r2SCAN meta-GGA run on CSc2Y2 (P-3m1) finished: product of resistivity and electron mean free path along the least favourable axis = 169 ×10⁻¹⁶ Ω m²
r2SCAN meta-GGA run on lithium cesium sulfate (Pnma) (remark: has imaginary modes) finished: ε∞ = 2.34, RI = 1.53, birefringence magnitude = 0.005, below-bandgap Fresnel reflectance = 0.044, high-frequency polarizability α∞ = 8.31 Å³ per formula unit, highest LO frequency of the IR-active modes = 1224 cm^-1
HSE06 hybrid DFT run on Sn4Cd3PbSe2Te6 (Pm), on the lattice of Sn4PbGe3Se2Te6 finished: calculated band gap = 0.0 eV
r2SCAN+rVV10 run on Li2PaPuCl8 (P-1) finished: Pa spin moment magnitude (with SOC) = 1.16 μB, Pu spin moment magnitude (with SOC) = 4.96 μB, spin contribution to the total magnetic moment with SOC = 6.77 μB per formula unit
HSE06 hybrid DFT run on wurtzite BeO (P63mc), Cu on Be's site finished: emission FWHM at room temperature for electron capture in charge state 0 = 0.81 eV
HSE06 with spin–orbit coupling run on Cd2MgO3 (Cmc2_1), holes in the valence band finished: maximum power factor per unit relaxation time (PF/τ) at room temperature = 14 ×10¹⁰ W/(m K² s), maximum power factor per unit relaxation time (PF/τ) at 600 K = 32 ×10¹⁰ W/(m K² s), maximum power factor per unit relaxation time (PF/τ) at 900 K = 38 ×10¹⁰ W/(m K² s)
DD-RSH-CAM with spin-orbit coupling run on Li2Se4SiSr (I-42m) finished: calculated Eg^dir − Eg (DD-RSH-CAM) = 0.00 eV
r2SCAN meta-GGA run on AlIMgO6 (P-31c) finished: V/N = 11 Å³ per atom
DFT (PBEsol) run on Mg2PbTe5Zn2 (R3m) finished: formation enthalpy = -0.5 eV per atom
HSE06 hybrid DFT run on AlCu2GaTe4 (I-4), (1 1 0) surface plane, outermost layer CuGaTe2, subsurface CuAlTe2, from the bulk band edges finished: surface ionization potential = 5.2 eV
r2SCAN meta-GGA run on CaGaLaPt (Amm2) finished: lightness in the CIE L*a*b* color space = 76, color coordinate a* = 7, colour coordinate b* = 7, CIELAB chroma = 10
r2SCAN meta-GGA run on IrMg13 (C2/m) finished: product of resistivity and electron mean free path along the least favourable axis = 21.4 ×10⁻¹⁶ Ω m²
HSE06 hybrid DFT run on IGZO (P2/m), tin–vacancy complex (Sn_{In}–V_{Zn}), atomically ordered alloy (remark: the host may rearrange around Sn_In–v_Zn(+1); Sn_In–v_Zn can rearrange into a lower defect) finished: total magnetization for charge state q = +1 = 0 μB
r2SCAN meta-GGA run on VMnRuRh (F-43m) finished: V-3d N(EF) per eV per V atom = 0.35, Mn-3d N(EF) per eV per Mn atom = 0.11, Ru-4d N(EF) per eV per Ru atom = 0.20, Rh-4d N(EF) per eV per Rh atom = 0.16
r2SCAN+DMFT at 600 K with a fixed double counting, paramagnetic run on Ge5Ho2Ru3 (Ibam) (remark: 4f levels left out; 4f moments left out) finished: band gap of the paramagnetic state from DMFT = 0.0 eV, correlation-induced mass enhancement calculated with DMFT = 1.06, Sommerfeld parameter γ per f.u. in dynamical mean-field theory (DMFT) = 2.3 mJ/(mol K²), instantaneous on-site magnetic moment m_inst (DMFT) = 1.44 μB, long-lived local magnetic moment (DMFT) = 0.05 μB
r2SCAN meta-GGA run on Co3S2Se2 (C2/m) finished: EFG Vzz (Se) = -4.46 ×10²¹ V/m², (Vxx − Vyy)/Vzz at the Se site = 0.70, EFG Vzz (S) = 1.81 ×10²¹ V/m², (Vxx − Vyy)/Vzz at the S site = 0.12, magnitude of CQ(S) = 3.04 MHz, highest ν_NQR(S) = 1.52 MHz